Task: estimate the PBEsol+DMFT result for 2H-NbS₂ in P6₃/mmc, No. 194.
Answer: electronic specific-heat coefficient γ 7.701 mJ/(mol K²)
When it is measured, the Sommerfeld coefficient is 18 mJ/(mol K²) (2H, approximate value).

Q: What does r²SCAN give for tetragonal CaMnIn₅ in P4/mmm, No. 123?
A: The E_above_hull is 16 meV atom⁻¹, the cohesive energy (E_coh) is 2.73 eV/atom, the DOS at the Fermi level is 0.41 per eV per atom, the unrenormalized Sommerfeld coefficient γ0 is 6.65 mJ/(mol K²) and the calculated density is 6.52 g/cm^3.

Q: What does PBEsol+DMFT give for rhombohedral Y₃Co₇Cu₂ in R3̄m, No. 166?
A: The electronic specific-heat coefficient γ is 110.02 mJ/(mol K²).

Q: What does PBEsol+DMFT give for hexagonal TiFe₆Ge₄Si₂ in P6/mmm, No. 191 (+3% uniaxial strain along [1-100])?
A: The electronic specific-heat coefficient γ is 129.73 mJ/(mol K²).

Task: estimate the PBEsol+DMFT result for tetragonal TiAg₅ in P4/mmm, No. 123.
Answer: electronic specific-heat coefficient γ 14.802 mJ/(mol K²)

Q: What does r²SCAN give for La5CoAu2N in Cmc21?
A: The E_above_hull is 70 meV atom⁻¹, the cohesive energy (E_coh) is 4.72 eV/atom, the DOS at the Fermi level is 0.66 per eV per atom, the unrenormalized Sommerfeld coefficient γ0 is 14.04 mJ/(mol K²), the calculated density is 7.85 g/cm^3 and the energy of formation including the spin-orbit interaction is -0.728 eV/atom.

Task: estimate the r²SCAN result for orthorhombic Y₂NiGe₆ in Cmmm, No. 65.
Answer: E_above_hull 58 meV atom⁻¹, cohesive energy (E_coh) 4.53 eV/atom, DOS at the Fermi level 0.31 per eV per atom, unrenormalized Sommerfeld coefficient γ0 6.57 mJ/(mol K²) and calculated density 6.45 g/cm^3

Task: estimate the PBEsol+DMFT result for tetragonal Co₂Ir₂Rh in P4/m, No. 83 (1 + 1 superlattice).
Answer: electronic specific-heat coefficient γ 41.615 mJ/(mol K²)